Computed values

BaSr2NiO4 (space group C2/c) by r2SCAN → cell volume 526.6 Å³, number of atoms in the cell 32, volume per atom 16.46 Å³
scandium(III) selenide (Sc₂Se₃) (space group #15) by r2SCAN → cell volume V 485.4 Å³, number of atoms in the cell 20
HfPtS₄ (space group #10) by PBE+D3(BJ) → unit cell volume 119.0 Å³, number of atoms in the cell 6
GeSi7C2 (space group Imm2) by PET-OMat-S (machine-learned potential) → volume of the unit cell 318.3 Å³, number of atoms in the cell 20, volume per atom 15.91 Å³
SrFeO₂F (space group #123) by r²SCAN+U → unit cell volume 61.80 Å³, number of atoms in the cell 5
Ba₂YFeO₅ (space group #36) by r²SCAN+U → volume of the unit cell (36 atoms) 597.2 Å³
Ba₂SrGe₂ (space group #14) by r2SCAN → unit cell volume (Z = 10) 1789 Å³
CsLi₆NbO₆ (space group #166) by HSE06 → unit-cell volume (hexagonal axes) 439.3 Å³, number of formula units Z 3
SrYO₂I (space group #107) by HSE06 → volume of the unit cell (Z = 2) 228.5 Å³, volume per atom 22.85 Å³
lutetium pyrosilicate (Lu₂Si₂O₇) (space group #227) by MACE-MPA-0 (machine-learned potential) → unit cell volume 870.5 Å³, number of formula units Z 8
Mg2Pb3 (space group R-3m) by PET-OMat-S (machine-learned potential) → conventional cell volume (hexagonal axes, Z = 3) 422.2 Å³
Zr₄PtGa (space group #124) by PET-OMat-S (machine-learned potential) → unit cell volume (Z = 2) 245.8 Å³
IrRh₃ (space group #123) by PBEsol → cell volume (Z = 1) 54.56 Å³
Y₄HfZr₃O₁₄ (space group #166) by PBEsol → volume of the conventional unit cell (hexagonal axes) 845.9 Å³, number of formula units Z 3
Sb₄SiS₈ (space group #216) by r2SCAN → unit cell volume 1344 Å³, number of atoms in the cell 52, volume per atom 25.85 Å³
nickel orthotitanate (Ni₂TiO₄) (space group #227) by r²SCAN+U → unit cell volume 582.4 Å³, number of atoms in the cell 56, volume per atom 10.40 Å³